Calculated properties

r2SCAN run on CaAgW2O8 (P-1) finished: elastic constant (C45) = 2.5 GPa, elastic constant (C46) = -16.2 GPa, elastic constant (C56) = -5.1 GPa
r2SCAN run on Ba5Mg19Si12 (P-62m) finished: energy of formation = -0.33 eV/atom
r2SCAN run on La4Pt2Au5 (P2/m) finished: absorption of a small sphere in water (400 to 700 nm) = 19 μm²/μm³, absorption of a small sphere in water (700 to 1350 nm) = 8.1 μm²/μm³
r2SCAN run on KAmHfZrO6 (Cm) finished: sizes of spin moments (with spin-orbit coupling, Am) = 5.26 μB, net spin moment (with spin-orbit coupling) = 5.85 μB per formula unit
LDA run on As2SSe2 (R-3m) finished: lowest optical phonon at the zone centre (negative if imaginary) = 65.95 cm⁻¹
HSE06 run on Rb5NbS4Cl2 (Amm2) finished: calculated band gap = 3.49 eV
PBEsol+DMFT run on SrCaNi8Sn4 (I422) finished: largest lasting moment of a d shell in the paramagnet = 0.081 μB, largest instantaneous moment of a d shell = 0.957 μB, mass enhancement of the quasiparticles = 1.356
r2SCAN shifted to the HSE06 gap run on RbCu2VS4 (Ama2) finished: calculated onset above band gap = 0.12 eV, onset of direct absorption at 10 per μm = 2.58 eV, direct absorption at 589 nm = 0.00 per μm, efficiency of an ideal solar cell 0.5 μm thick by direct absorption = 16.1 %